Crystal & Method & Specific interface energy γ_i [J/m2] \\
\hline
YPd3 in contact with Si(100) & r²SCAN & -0.05 \\
Al on SiGe(001) & r²SCAN & 0.92 \\
Mo3Si in contact with ZnO(10-10) & r²SCAN & 1.72 \\
Pd3B on AlP(110) & r²SCAN & 0.30 \\
VP in contact with c-BN(001) & r²SCAN & 4.16 \\
VSi2 in contact with Si(111), with Ge segregated at the interface & r²SCAN & 1.91 \\
Mo3Ga in contact with Ga2AsP(110) & r²SCAN & 1.34 \\
NbSn2 on SiGe(001) & r²SCAN & 0.94 \\
YNi3 in contact with 4H-SiC(000-1) & r²SCAN & 1.06 \\
α-FeSi2 in contact with Si(100), with S segregated at the interface & r²SCAN & 1.02 \\
AuSn on BAs(110) & r²SCAN & 1.12 \\
TaPd2 on β-Ga2O3(010) & r²SCAN & 1.07 \\
ErPt3 in contact with AlN(10-10) & r²SCAN & 1.64 \\
HfGa3 on 6H-SiC(0001) & r²SCAN & 1.66 \\
WRh3 in contact with InGaP2(001) & r²SCAN & -0.07 \\
ErGa2 in contact with 6H-SiC(0001) & r²SCAN & 1.60 \\
ScNiGa2 in contact with ZnS(001) & r²SCAN & 0.30 \\
PtGe in contact with 6H-SiC(0001) & r²SCAN & 1.29 \\
PdSb in contact with 6H-SiC(0001) & r²SCAN & 1.52 \\
YZn3 in contact with c-BN(110) & r²SCAN & 3.39 \\
Sc3CoC4 in contact with GaN(10-10) & r²SCAN & 0.73 \\
Y3Si5 in contact with InAlAs2(001) & r²SCAN & 0.24 \\
Ti5Si3 on Ge(001) & r²SCAN & 0.83 \\
Nb5Si3 on Si(111), with segregated Sn & r²SCAN & 1.33 \\